First-principles data

Mg₂NiGaO₆ (R3), (0001)-plane biaxial strain: +1% / PBEsol+DMFT / electronic heat capacity coefficient γ: 7.91 mJ/(mol K²)
NaAuSn₂Cl₆ (Pa3̄) / a learned potential, harmonic, at constant volume, without any electrons' part, on a structure that the potential relaxed and DFT didn't / harmonic heat capacity at 298 K by a learned potential: 235 J/(mol K)